AgGaTeSe (I2<sub>1</sub>2<sub>1</sub>2<sub>1</sub>); r²SCAN+rVV10; unit cell volume (16 atoms) 435.2 Å³